Computed values

| Formula | Space group | System | Method | Remark | Result |
|---|---|---|---|---|---|
| CsRbHfO3 | Cmcm | - | DFT-r2SCAN | - | Eg (r2SCAN, no SOC) 4.01 eV |
| crystalline Zr3TiN4/Al2O3 gate stack | - | - | DFT-r2SCAN | a learned potential made the glass | work function of the metal surface exposed by separating the interface 2.354 eV; work of separation with slabs frozen at the interface geometry 1.628 J/m² |
| ScZrN2 | P4/mmm | spin-orbit: if heavy | r2SCAN with the coupling to phonons | - | linear specific heat coefficient γel (r2SCAN, incl. any SOC correction) 2.85 mJ/(mol K²) |
| ZnSeO4 (zinc selenate) | Cmcm | - | r2SCAN shifted to the HSE06 gap | - | energy at which direct absorption first reaches 1 per micrometre 4.96 eV; calculated offset of the absorption onset above the band gap 0.72 eV; energy at which direct absorption first reaches 10 per micrometre 5.78 eV; linear absorption coefficient (direct transitions, 589 nm) 0.00 per μm; η_max of an ideal 0.5 μm thick solar cell (direct transitions only) 0.0 % |
| filled skutterudite NdRu4Sb12 | - | Pd substitutional on Ru (Pd_Ru), 25% Pd doping | HISS | - | DOS within ~0.4 eV of EF 0.043 states/eV per atom; spin polarisation of the electronic states near the Fermi level 20.30 %; net spin magnetization integrated over the cell 4 μB; largest single-site spin moment (m_max) 3.902 μB |
| CsAgHfTeS2 | P21/m | - | DFT-r2SCAN | - | net spin moment 0.0 μ_B/atom |
| Sc2Se2Te | Immm | - | DFT (LDA) | - | arithmetic mean of the Voigt and Reuss shear moduli 32.15 GPa; aggregate Young's modulus Y (VRH) 79.09 GPa; Hill-averaged Poisson ratio 0.230; aggregate compressional wave velocity VP 4.292 km/s; isotropic aggregate VS 2.542 km/s |
| CdSnSbAs | Cc | recoil-free γ-ray resonance absorption by antimony-121 | r2SCAN+rVV10 | - | Sb quadrupole interaction eQV_zz 10.93 mm/s; electric field gradient Vzz at Sb -24.9 ×10²¹ V/m²; η of the EFG at Sb 0.66 |
| Mn2P3 | C2/m | - | DFT-r2SCAN | - | net spin moment 0.0 μ_B/atom |
| Ba5GeBi2 | Pnma | - | DFT-HSE06 | - | calculated energy gap 0.8 eV |
| LiSiON | Pca21 | - | DFT-HSE06 | - | calculated energy gap 7.1 eV |
| LaPd2Ag | Pmmn | - | DFT-r2SCAN | - | 5d orbital population per La atom (occupied states) 2.1; EF-referenced center of mass of the occupied La 5d partial DOS -2.60 eV; 4f orbital population per La atom (occupied states) 0.2; EF-referenced center of mass of the occupied La 4f partial DOS -2.56 eV; 4d orbital population per Pd atom (occupied states) 9.3; EF-referenced center of mass of the occupied Pd 4d partial DOS -2.86 eV |
| Ti6PdPt | Pm-3 | - | DFT-r2SCAN | - | electric field gradient Vzz at Ti 4.74 ×10²¹ V/m²; η of the EFG at Ti 0.20; absolute value of the nuclear quadrupole coupling constant of titanium 28.3 MHz; highest-frequency Ti NQR line 6.04 MHz; electric field gradient Vzz at Pd 0.52 ×10²¹ V/m²; η of the EFG at Pd 0.41 |
| BaZn2SnGe | I4mm | - | DFT-r2SCAN | - | maximum ρλ over the transport axes 49.8 ×10⁻¹⁶ Ω m² |
| Ag3SbSe2S2 | C2 | electrons as charge carriers | r2SCAN with spin–orbit coupling | The undoped crystal's own electrons and holes change the coefficient by 10 μV/K or more up to 10¹⁸ per cm³ at 900 K, and the second set's often at heavier doping and lower temperature too. Those values hang on the gap, and on giving electrons and holes the same relaxation time. r2SCAN usually makes a gap too narrow. HSE06 gives these bands a gap of 1.07 eV | S (900 K, doping 1e+18 cm⁻³) -250 uV/K; S (900 K, doping 1e+19 cm⁻³) -254 uV/K; S (900 K, doping 1e+20 cm⁻³) -125 uV/K |
| Rb2CdF4 | I4/mmm | - | DFT-r2SCAN | - | calculated direct band gap 5.573 eV |
| KAuS5 | Ibam | missing K atom (v_K), 4d (0.5, 0, 0), growth limit minimizing the defect's ΔHf | r2SCAN with HSE06 band edges | further charges may be stable | energy of defect formation with the Fermi level at the gap centre 0.61 eV |
| CsAgMn2I8 | R-3 | - | r2SCAN+U+rVV10 | - | silver site moment -0.18 μB; manganese site moment 4.38 μB |
| Pd4Pt | Fmmm | - | DFT-r2SCAN | - | volume 15 Å3/atom |
| Co3Si | P63/mmc | -1.2% uniaxial strain along [0001] | DFT-HSE06 | - | lowest zone-centre optic mode frequency (negative when imaginary) -37.01 cm-1 |
| Na3Tl5 | I4/mmm | - | DFT-r2SCAN | - | calculated energy gap 0.0 eV |
| Rb2Au2TeSe | Amm2 | - | r2SCAN+rVV10 | - | m*_DOS (electrons) 1.0 mₑ; effective conduction band density of states (300 K) 2.6e+19 per cm³; energy offset of the second conduction band from the first 0.25 eV; hole effective mass mp* 0.82 mₑ; density-of-states mass md* for holes 0.97 mₑ; VB effective density of states at room temperature 2.4e+19 per cm³ |
| KGeAsTe3 | P21/m | - | r2SCAN+rVV10 | - | 5p orbital population per Te atom (occupied states) 4.3; centroid of the occupied Te 5p PDOS (E_VBM = 0) -2.45 eV |
| CaIrAl | Pbcm | - | DFT-r2SCAN | - | stiffness matrix element C11 120 GPa; stiffness matrix element C12 72.2 GPa; stiffness matrix element C13 47.3 GPa; stiffness matrix element C22 122 GPa; stiffness matrix element C23 74.3 GPa; stiffness matrix element C33 137 GPa |
| SrAg6O4 | Pnna | at T = 300 K | DFT-r2SCAN | - | lattice contribution to the thermal conductivity parallel to a 0.61 W/m·K; κL along b 0.65 W/m·K; c-axis phonon thermal conductivity kph 0.70 W/m·K |
| PdNiCu2(11-20) slab | R-3m | film 7.8 angstroms in thickness | EAM (force field) | - | E_surf 1.7 J/m² |
| amorphous HfLaOx (Hf:La = 90:10) | - | - | r2SCAN+rVV10 | a learned potential made the glass; this method failed its lab check; its conductivities tend to be low | Allen–Feldman thermal conductivity κAF at T = 100 K 0.417 W/m·K; Allen–Feldman thermal conductivity κAF at T = 150 K 0.571 W/m·K; Allen–Feldman thermal conductivity κAF at T = 200 K 0.687 W/m·K; Allen–Feldman thermal conductivity κAF at T = 250 K 0.771 W/m·K; Allen–Feldman thermal conductivity κAF at T = 400 K 0.905 W/m·K; Allen–Feldman thermal conductivity κAF at T = 500 K 0.946 W/m·K |
| PuMoF6 | C2/m | - | r2SCAN+U | - | m*_DOS (electrons) 11 mₑ; effective conduction band density of states (300 K) 9.7e+20 per cm³; E(next same-spin CB) − E(lowest CB) 0.19 eV; spin splitting between the conduction band edges 1.67 eV; density-of-states mass md* for holes 23 mₑ; VB effective density of states at room temperature 2.8e+21 per cm³ |
| beta-LaSc3(BO3)4 | R32 | - | DFT-r2SCAN | - | closest B–O contact distance 1.37 angstrom; closest Sc–O contact distance 2.06 angstrom; closest La–O contact distance 2.37 angstrom |
| RbLiTlI3 | P21/m | - | r2SCAN+rVV10 | - | centroid of the occupied I 5p PDOS (E_VBM = 0) -1.54 eV |
| LaYNi4Sn2 | P-6m2 | - | DFT-r2SCAN | - | enthalpy of formation -0.5 eV/atom |
| hexagonal Al4SiC4 | - | interstitial Co atom (Co_i) | the study of a defect (r2SCAN, against HSE06's band edges) | - | defect formation energy E_f (EF at midgap, most favorable chemical potentials) 3.47 eV; interstitial E_f at EF = Eg/2 (elemental chemical potential) 2.78 eV |